Within PBEsol, Ni3PtAu2Cu9 (Cm, No. 8) is found to have a unit cell volume (Z = 2) of 372.6 Å³.
ScNiAl (P-62m, No. 189) was studied in r2SCAN+rVV10, where its unit cell volume (Z = 3) equals 140.6 Å³.
Within HSE06, spinel Y2CdSe4 (Fd-3m) is found to have a unit cell volume (56 atoms) of 1616 Å³.
La3SiBi2 (C2/m, No. 12) was studied in r2SCAN, where its unit cell volume (24 atoms) equals 807.1 Å³ and its volume per atom equals 33.63 Å³.
CsK2LiCl4 (Cmmm, No. 65) was studied in rev-vdW-DF2, where its unit cell volume equals 470.5 Å³, its number of formula units Z equals 2 and its volume per atom equals 29.41 Å³.
VWMnGe (F-43m, No. 216) was studied in SCAN (remark: not the ground state; doubtful), where its unit cell volume (Z = 4) equals 210.4 Å³ and its volume per atom equals 13.15 Å³.
Ge4SeS3 (Cm, No. 8) was studied in PBE, where its unit cell volume (16 atoms) equals 344.8 Å³.
In6AlGaSb8 (Amm2, No. 38) was studied in MACE-MPA-0 (machine-learned potential), where its unit cell volume equals 1100 Å³ and its number of atoms in the cell equals 32.
Within r2SCAN, Ta2NbCo9 (R-3m, No. 166) is found to have a unit cell volume (hexagonal axes, Z = 3) of 427.0 Å³.
Within r2SCAN+rVV10, CuGe2P3 (Imm2, No. 44) is found to have a unit cell volume (Z = 2) of 227.5 Å³ and a volume per atom of 18.95 Å³.
Within PET-OMat-S (machine-learned potential), FeSi-type PtAl is found to have a unit cell volume of 118.6 Å³, a number of formula units Z of 4 and a volume per atom of 14.83 Å³.
Within r2SCAN, Sc2Ge2O7 (C2/c, No. 15) is found to have a unit cell volume of 551.6 Å³ and a number of formula units Z of 4.
Within r2SCAN, FeAl2B2 (P4/mbm) is found to have a unit cell volume of 95.30 Å³, a number of formula units Z of 2 and a volume per atom of 9.530 Å³.
RaSrSTe (R3m) was studied in HSE06, where its unit cell volume (hexagonal axes) equals 438.9 Å³ and its number of atoms in the cell equals 12.
Within PET-OMat-S (machine-learned potential), NbAu4 (I4/m, No. 87) is found to have a unit cell volume (10 atoms) of 178.1 Å³.
IrCu2Al (F-43m, No. 216) was studied in HSE06, where its unit cell volume (Z = 4) equals 206.3 Å³ and its volume per atom equals 12.89 Å³.
Na6Bi2Mg2HgCdO12 (P2, No. 3) was studied in r2SCAN, where its unit cell volume equals 298.1 Å³ and its number of formula units Z equals 1.
CsN3S2O4 (P2_1/c, No. 14) was studied in r2SCAN, where its unit cell volume (40 atoms) equals 740.4 Å³.
Be2Zn2Se3Te (R3m, No. 160) was studied in PBEsol, where its unit cell volume (hexagonal axes, 24 atoms) equals 502.1 Å³ and its volume per atom equals 20.92 Å³.
Within r2SCAN+D4, LuNi2B2C (I4/mmm, No. 139) is found to have a unit cell volume of 123.7 Å³ and a number of formula units Z of 2.
Within PBEsol, Ti3Pd2Zn (P4mm, No. 99) is found to have a unit cell volume (Z = 1) of 90.66 Å³.
Within r2SCAN, YMg8Pd4 (I4/mmm, No. 139) is found to have a unit cell volume of 491.9 Å³ and a number of formula units Z of 2.
Within r2SCAN, IrPtZn2 (P4/mmm) is found to have a unit cell volume of 55.08 Å³, a number of atoms in the cell of 4 and a volume per atom of 13.77 Å³.
Within EAM (force field), Fe8Co7Pt (P4/mmm) is found to have a unit cell volume of 183.1 Å³, a number of atoms in the cell of 16 and a volume per atom of 11.44 Å³.